DFT results

Sn4PdRhSr2 [#38] by DFT (r2SCAN) → colour CIELAB (L*) 71, colour CIELAB (a*) 2, colour CIELAB (b*) -2, colour CIELAB (C*) 2
Sn2Ni8Sb [#71] by DFT (r2SCAN) → colour CIELAB (L*) 80, colour CIELAB (a*) 1, colour CIELAB (b*) 13, colour CIELAB (C*) 13
Sn3Zn2Sr2 [#63] by DFT (r2SCAN) → colour CIELAB (L*) 81, colour CIELAB (a*) -1, colour CIELAB (b*) 2, colour CIELAB (C*) 2
AuPd2Y3 [#11] by DFT (r2SCAN) → colour CIELAB (L*) 76, colour CIELAB (a*) 0.00, colour CIELAB (b*) 8, colour CIELAB (C*) 8